{"compound": "orthorhombic SrAg2Au10", "space_group": "Fmmm", "method": "r2SCAN", "states at the Fermi level per eV per atom of its element (Sr 4d)": 0.25, "states at the Fermi level per eV per atom of its element (Ag 4d)": 0.046, "states at the Fermi level per eV per atom of its element (Au 5d)": 0.062}
{"compound": "orthorhombic W4Si3Ge5", "space_group": "Imm2", "method": "vdW-DF3-opt1", "volume [Å³ per atom]": 14.4}
{"compound": "zinc-blende indium monophosphide", "system": "complex of N at the P position and a P-on-In antisite", "method": "r2SCAN", "transition level above valence band (+2/0) [eV]": 0.39}
{"compound": "Y3Co2Pd", "space_group": "P4/mmm", "method": "r2SCAN", "formation energy [eV per atom]": -0.38}
{"compound": "triclinic C14H8Cl2", "space_group": "P-1", "method": "r²SCAN+rVV10", "electron effective mass [electron masses]": 2.80}
{"compound": "Ti2SiGeO8", "space_group": "I-4m2", "method": "SevenNet-l3i5+D3(BJ) (machine-learned potential)", "volume [Å³ per atom]": 10.2}
{"compound": "tetragonal CaFe2Si2B", "space_group": "P4/mmm", "method": "r2SCAN", "magnetic moment [μB per atom]": 0.00}
{"compound": "orthorhombic SnCl3Br", "space_group": "Pmn21", "system": "at 3 GPa", "method": "PET-OMat-S+D3(BJ) (machine-learned potential)", "lowest optical phonon at the zone centre (negative if imaginary) [cm⁻¹]": 40.30}